Computed values

Compound; Symmetry; System; Method; Remark; Result
Zr2LaF11; Ibam; holes in the valence band; HSE06 + SOC; The holes are so heavy that they may hop rather than move in bands, which the calculation assumes; "maximum PF/τ at room temperature 5.5 ×10¹⁰ W/(m K² s); maximum PF/τ at 600 K 6.7 ×10¹⁰ W/(m K² s); maximum PF/τ at 900 K 6.9 ×10¹⁰ W/(m K² s)"
HgAg3Na3F8; R-3m; -; r2SCAN; -; "E_hull 42 meV atom⁻¹; cohesive energy per atom 3.21 eV/atom; mass per unit volume 5.63 g/cm³; ΔEf with SOC -1.920 eV/atom"
MgLa2Y; P4/mmm; -; r2SCAN; -; V/N 33.4 A^3/atom
Zr4CN3; Cmmm; -; LDA; doubtful: it includes the strain energy of another functional's geometry; ΔEf -1.90 eV/atom
hexagonal Al4SiC4; -; +1.5% biaxial strain in the (0001) plane; PBEsol; without LO-TO splitting; top zone-centre optical mode 892 cm^-1
AgNiPuO6; P-31c; -; r2SCAN+U; -; total magnetic moment per atom 0.11 μB/atom
amorphous Si44Se56; -; -; r2SCAN+rVV10; "a learned potential made the glass; this method failed its lab check; its conductivities tend to be low"; "AF thermal conductivity at room temperature 0.184 W m-1 K-1; thermal diffusivity a (T = 300 K) 0.149 mm²/s"
Co4Ti4Ge7; I4/mmm; -; r2SCAN; metallic, and in good metals electrons carry most of the heat; "Pugh's ductility index (B/G) 1.67; longitudinal speed of sound 6.41 km s⁻¹; transverse elastic wave velocity vt 3.70 km s⁻¹; average sound speed v_avg 4.11 km s⁻¹; Debye temperature θD 511 K; κ_min 1.3 W m-1 K-1"
CrBeSm3S7; P6_3; at 300 K; r2SCAN; -; "median phonon MFP for thermal transport 49 nm; median phonon group velocity (heat-carrying modes) 2.4 km s⁻¹; median relaxation time of heat-carrying phonons 16 ps"
Sr2BiSnO6; P21/c; 119Sn Mössbauer spectrum; r2SCAN; -; "isomer shift at Sn nuclei (CaSnO3 or SnO2 standard) 0.32 mm/s; Sn quadrupole splitting -0.11 mm/s; principal EFG component Vzz at the Sn site 1.34 ×10²¹ V/m²; asymmetry parameter η of the Sn EFG tensor 0.34"
V4C3; C2/m; -; HSE06; -; ΔEf -0.61 eV/atom
MgNiGeO4; Imma; (001) surface; r2SCAN+U; may be polar; E_surf 1.73 J/m2
La3NiPt2Zn3; P-62m; -; r2SCAN; -; "ε2^inter(3 eV) 9.9; ε2^inter(5 eV) 7.7"
rutile titanium(IV) oxide; P4_2/mnm; Ti vacancy; HSE06; -; "charge-state transition level (+1/-4) referenced to the VBM 1.14 eV; charge-state transition level (+1/-4) under the CBM 2.26 eV"
TiEuAs2; R-3m; -; r2SCAN; -; calculated bandgap energy 0.00 eV
(110)-oriented RhKCs2Cl6 surface; Fm-3m; 11.2 Å film; LDA; -; surface ionization energy 5.55 eV
Ce5Si3; P6_3/mcm; -; r2SCAN; -; V/N 27.4 A^3/atom
ZnPd2Ni; I4/mmm; -; r2SCAN; -; "unscreened free-electron (Drude) plasma energy 5.50 eV; lowest unscreened intraband plasma energy over electric-field directions 5.21 eV; quasi-static Q_LSPR (−ε1/ε2) at 633 nm 0.18; opaque-surface solar absorptance α_sol 36 %; daylight transmittance of a 10 nm film 18 %; spectral width of the indefinite-permittivity range 0.00 eV"
BaAsS2; P2_1/c; -; r2SCAN + SOC; -; Seebeck coefficient α at 900 K without doping -280 uV/K
CdCu2GeTeS3; Cm; holes in the valence band; HSE06 + SOC; -; "thermopower at 600 K for a doping level of 1e+18 cm⁻³ 650 uV/K; thermopower at 600 K for a doping level of 1e+19 cm⁻³ 453 uV/K; thermopower at 600 K for a doping level of 1e+20 cm⁻³ 267 uV/K; thermopower at 600 K for a doping level of 1e+21 cm⁻³ 112 uV/K"
AuAg3Mg4; R-3m; -; r2SCAN; -; N(EF) 0.28 per eV per atom
GaNb3N; Cmcm; -; PBEsol; -; "electronic DOS in a window of about ±0.2 eV centered on the Fermi energy 0.497 states/eV per atom; G_VRH 102.3 GPa; Young's modulus E in the Hill approximation 266.0 GPa; Poisson's ratio (Voigt–Reuss–Hill average) 0.300; longitudinal sound velocity vl (polycrystalline) 6.510 km s⁻¹; shear sound speed (polycrystalline) 3.479 km s⁻¹"
Mn2V3TaTi4; Amm2; -; PBEsol; -; electronic DOS in a window of about ±0.2 eV centered on the Fermi energy 1.493 states/eV per atom
Cu3SbS4; Pmn2_1; -; HSE06 + SOC; -; "effective mass of holes mh along the highest-mass direction 1.3 m₀; mh* (DOS) 1.2 m₀; Nv at room temperature 3.4e+19 per cm³"